- Sr2HgSn (Fm-3m): DFT-PBE unit cell volume (Z = 4) 532.6 Å³
- WMoRuCo<sub>5</sub> (No. 1): DFT-PBEsol cell volume V 278.7 Å³, number of atoms in the cell 24, volume per atom 11.61 Å³
- PdHg (No. 74): DFT (r2SCAN) unit cell volume (Z = 12) 421.2 Å³, volume per atom 17.55 Å³
- Ir<sub>3</sub>Ge<sub>4</sub> (No. 12): DFT (r2SCAN) volume of the unit cell (14 atoms) 245.7 Å³
- half-Heusler GdPdBi: PET-OMat-S (machine-learned potential) unit cell volume 310.5 Å³, number of formula units Z 4
- Sr2CaMg3 (P4/mmm): SevenNet-0 (machine-learned potential) cell volume V (6 atoms) 210.2 Å³, volume per atom 35.03 Å³
- SnSi3C2Ge2 (Pm): GFN1-xTB (tight binding) unit cell volume 130.0 Å³, number of formula units Z 1
- Ti<sub>5</sub>VCo<sub>4</sub> (No. 123): DFT (r2SCAN) volume of the unit cell (10 atoms) 136.9 Å³, volume per atom 13.69 Å³
- SrCaTi<sub>2</sub>O<sub>6</sub> (No. 44): MACE-MPA-0 (machine-learned potential) cell volume V 238.7 Å³, number of formula units Z 2, volume per atom 11.93 Å³
- TaOBr<sub>2</sub> (No. 12): HSE06+D3 unit-cell volume 349.6 Å³, number of formula units Z 4, volume per atom 21.85 Å³
- Ti<sub>2</sub>Pt<sub>2</sub>Cu<sub>2</sub>InAl (No. 115): rVV10 unit cell volume 125.8 Å³, number of atoms in the cell 8
- NaAl(CO<sub>3</sub>)<sub>2</sub> (No. 148): r2SCAN+rVV10 volume of the conventional unit cell (hexagonal axes) 285.6 Å³, number of formula units Z 3
- PbO (lead(II) oxide) (No. 186): DFT (LDA) unit cell volume 158.3 Å³, number of atoms in the cell 8
- Ta<sub>3</sub>VNb<sub>2</sub>Ru<sub>2</sub> (No. 69): PET-OMAD-S (machine-learned potential) unit-cell volume (Z = 4) 507.6 Å³
- NaBr (sodium bromide) (No. 136): DFT (r2SCAN) unit-cell volume (Z = 4) 290.1 Å³
- Mg<sub>3</sub>Ag<sub>6</sub>Al<sub>2</sub> (No. 2): DFT (r2SCAN) cell volume V 194.9 Å³, number of formula units Z 1
- KSrCuI4 (P21/m): r2SCAN+rVV10 unit cell volume 517.3 Å³, number of atoms in the cell 14
- Sr<sub>2</sub>MgN<sub>6</sub>C<sub>6</sub>O<sub>6</sub> (No. 148): MACE-MPA-0 (machine-learned potential) volume of the conventional unit cell (hexagonal axes) 694.5 Å³, number of formula units Z 3
- Fe<sub>4</sub>CoSi<sub>2</sub> (No. 166): MACE-MPA-0 (machine-learned potential) conventional cell volume (hexagonal axes, Z = 3) 228.3 Å³, volume per atom 10.87 Å³
- HgCd<sub>2</sub>STe<sub>2</sub> (No. 5): PET-OMat-S (machine-learned potential) volume of the unit cell (Z = 2) 350.8 Å³
- Bi<sub>2</sub>Se<sub>2</sub>Te (No. 139): SG4 conventional cell volume 289.5 Å³, number of formula units Z 2
- Cs<sub>2</sub>GeSe<sub>3</sub> (No. 12): r2SCAN+rVV10 cell volume V 887.0 Å³, number of atoms in the cell 24
- CdSc<sub>2</sub>Zr (No. 123): DFT (r2SCAN) volume of the unit cell (Z = 1) 91.71 Å³
- Ba<sub>4</sub>ZrSnTi<sub>2</sub>O<sub>12</sub> (No. 25): DFT-PBEsol conventional cell volume (Z = 1) 272.4 Å³